MACE-MPA-0+D3(BJ) (machine-learned potential) run on RhAsSe (space group Pmn21, #31) finished: cell volume V = 109.1 Å³, number of atoms in the cell = 6
HSE06+D3 run on BaV2O6·H2O (space group P212121, #19) finished: cell volume V (48 atoms) = 633.1 Å³
r2SCAN meta-GGA run on CuAgP2O4 (space group P1, #1) finished: cell volume V (Z = 1) = 118.4 Å³
MS1 run on Cd2HgS2Te (space group P3m1, #156) finished: cell volume V (6 atoms) = 172.9 Å³
HSE06 hybrid DFT run on Cu4ZrSe4 (space group P-43m) finished: cell volume V = 192.4 Å³, number of atoms in the cell = 9
r2SCAN meta-GGA run on Li2BeSiS4 (space group I-4, #82) finished: cell volume V = 284.8 Å³, number of atoms in the cell = 16
HSE06 hybrid DFT run on Ga3BN2P2 (space group P3m1, #156) finished: cell volume V = 108.8 Å³, number of formula units Z = 1, volume per atom = 13.59 Å³
PET-OMat-S+D3(BJ) (machine-learned potential) run on TeBr3 (space group Cm, #8) finished: cell volume V = 538.0 Å³, number of formula units Z = 4
r2SCAN meta-GGA run on Ga2AsP (space group P-4m2, #115) finished: cell volume V (8 atoms) = 171.8 Å³
r2SCAN meta-GGA run on BiInO4 (space group P21/c, #14) finished: cell volume V = 160.8 Å³, number of formula units Z = 2, volume per atom = 13.40 Å³
r2SCAN meta-GGA run on BaGa2H2 (space group P-3m1, #164) finished: cell volume V (5 atoms) = 87.50 Å³
DFT (PBEsol) run on Y6PO12 (space group R-3, #148) finished: cell volume V (hexagonal axes, Z = 3) = 720.0 Å³
r²SCAN-L run on ZnSnSSe (space group P2/m) finished: cell volume V = 173.7 Å³, number of formula units Z = 2, volume per atom = 21.71 Å³
SevenNet-l3i5 (machine-learned potential) run on ScYN2 (space group P4/mmm) finished: cell volume V (Z = 1) = 53.30 Å³, volume per atom = 13.32 Å³
r2SCAN meta-GGA run on LuTaS4 (space group C2/c, #15) finished: cell volume V = 504.1 Å³, number of formula units Z = 4
DFT (PBEsol) run on RbLaIn2I6 (space group R3, #146) finished: cell volume V (hexagonal axes) = 1414 Å³, number of formula units Z = 3
DFT (PBE) run on CaAl2Si2-type BaCd2As2 finished: cell volume V = 141.4 Å³, number of formula units Z = 1
r²SCANh run on Ca12Bi7Ge12AsO48 (space group R-3, #148) finished: cell volume V (hexagonal axes) = 3221 Å³, number of formula units Z = 3, volume per atom = 13.42 Å³
MACE-MPA-0+D3(BJ) (machine-learned potential) run on ScAlSe3 (space group P3m1, #156) finished: cell volume V = 120.4 Å³, number of formula units Z = 1
DFT (PBE) run on Co3Al9Si (space group P63/mmc) finished: cell volume V = 359.1 Å³, number of formula units Z = 2, volume per atom = 13.81 Å³
MACE-MPA-0 (machine-learned potential) run on TaNb6Pd (space group Pm-3, #200) finished: cell volume V = 144.7 Å³, number of atoms in the cell = 8, volume per atom = 18.09 Å³
PET-MAD-S 1.6 (machine-learned potential) run on MgBe2S3 (space group Cc) finished: cell volume V = 405.0 Å³, number of formula units Z = 4
SevenNet-l3i5 (machine-learned potential) run on Ge9Si7 (space group P3m1, #156) finished: cell volume V = 355.9 Å³, number of formula units Z = 1
MACE-MPA-0 (machine-learned potential) run on AuAg2PdIn (space group R3m) finished: cell volume V (hexagonal axes, Z = 3) = 278.7 Å³